Crystal; Space group; Method; Result
K3TlAg4F16; P422; r2SCAN; "cell volume 373.0 Å³; number of formula units Z 1"
Heusler Pd2MnSn; -; r2SCAN; "cell volume 260.8 Å³; number of atoms in the cell 16; volume per atom 16.30 Å³"
LiAg5Br6; P3m1; r2SCAN+D4; "cell volume (Z = 1) 331.2 Å³; volume per atom 27.60 Å³"
MgHgF3; Pm-3m; PBEsol; cell volume (5 atoms) 63.56 Å³
Ba2Mg2P2O; I4/mmm; r2SCAN; cell volume (14 atoms) 314.3 Å³
AuCu5Cl6; R3; PET-OMat-S (machine-learned potential); "cell volume (hexagonal axes) 743.2 Å³; number of atoms in the cell 36; volume per atom 20.65 Å³"
TiPd2O6; P-31m; PBEsol; "cell volume (9 atoms) 92.18 Å³; volume per atom 10.24 Å³"
SrCo2; Fd-3m; LDA; "cell volume 369.9 Å³; number of formula units Z 8"